Calculated properties

Compound; Symmetry; Case; Method; Average volume per atom [Å3/atom]
Sn4In3Mg2; C2/m, No. 12; -; r2SCAN; 26.7
Ni3Mg2Si Laves phase; -; -3% strain applied along the [0001] axis; TM; 12.6
C14H40N6O16; P-1, No. 2; -; r2SCAN+rVV10; 8.0
C16H18Cl2O2Sn; P-1, No. 2; -; r2SCAN+rVV10; 10.6
ordered In0.8Ga0.2Sb; Imm2, No. 44; +1.2% biaxial strain parallel to (001); PET-OMAD-S (machine-learned potential); 33.7
Bi3Hf4S; Pmmn, No. 59; -; r2SCAN+rVV10; 25.4
PdTi2ZrO; I4/mcm, No. 140; -; r2SCAN; 14.7
ZnCdCa2Se2S2; Pmm2, No. 25; m/n superlattice, m = 1, n = 1; r2SCAN; 28.3